Ag₂LaSb₂ (space group Cmcm) by r²SCAN+rVV10 => nearest neighbours (Ag–Ag) 2.84 Å, nearest neighbours (Ag–Sb) 2.85 Å, nearest neighbours (Sb–Sb) 3.13 Å, nearest neighbours (La–Sb) 3.29 Å
KSi₂P₃ (space group C2/c) by r²SCAN => nearest neighbours (Si–P) 2.23 Å, nearest neighbours (K–P) 3.29 Å
Ag₂LiCl₆ (space group P2₁/c) by r²SCAN+rVV10 => nearest neighbours (Ag–Cl) 2.37 Å, nearest neighbours (Li–Cl) 2.37 Å
CuSbTeO6 (space group P-31c) by r²SCAN+U => nearest neighbours (Te–O) 1.95 Å, nearest neighbours (Sb–O) 2.00 Å, nearest neighbours (Cu–O) 2.30 Å
Ba₂NBr (space group R-3m) by r²SCAN+rVV10 => nearest neighbours (Ba–N) 2.79 Å, nearest neighbours (Ba–Br) 3.43 Å
GaRu₅V₄ (space group P4/mmm) by r²SCAN => nearest neighbours (V–Ru) 2.54 Å, nearest neighbours (Ru–Ga) 2.62 Å
InScMnTe₃ (space group Pnma) by r²SCAN+rVV10 => nearest neighbours (Mn–Te) 2.70 Å, nearest neighbours (Sc–Te) 2.86 Å, nearest neighbours (In–Te) 3.22 Å
FeSe₂O₅ (space group C2/c) by r²SCAN+U => nearest neighbours (Se–O) 1.66 Å, nearest neighbours (Fe–O) 2.12 Å
GaIr₄Mn₃ (space group Pmmm) by r²SCAN => nearest neighbours (Ir–Ga) 2.59 Å, nearest neighbours (Mn–Ir) 2.61 Å
VCrO₃ (space group R3c) by r²SCAN+U => nearest neighbours (Cr–O) 1.97 Å, nearest neighbours (V–O) 1.98 Å
PuMnKBr₆ (space group P-31c) by r²SCAN+U+rVV10 => nearest neighbours (Mn–Br) 2.70 Å, nearest neighbours (Pu–Br) 2.87 Å, nearest neighbours (K–Br) 3.22 Å
WNb₅ (space group Cmmm) by r²SCAN => nearest neighbours (Nb–W) 2.80 Å, nearest neighbours (Nb–Nb) 2.83 Å
URbSe₂ (space group P6₃/mmc) by r²SCAN+rVV10 => nearest neighbours (U–Se) 2.96 Å, nearest neighbours (Rb–Se) 3.42 Å
CuPdHf (space group I4mm) by r²SCAN => nearest neighbours (Pd–Cu) 2.76 Å, nearest neighbours (Hf–Cu) 2.77 Å
Al₉Pt₂Sr₃ (space group Immm) by r²SCAN => nearest neighbours (Pt–Al) 2.53 Å, nearest neighbours (Al–Al) 2.69 Å, nearest neighbours (Sr–Al) 3.24 Å
Al₃FeZr₂ (space group P6₃/mmc) by r²SCAN => nearest neighbours (Fe–Al) 2.61 Å, nearest neighbours (Zr–Al) 3.03 Å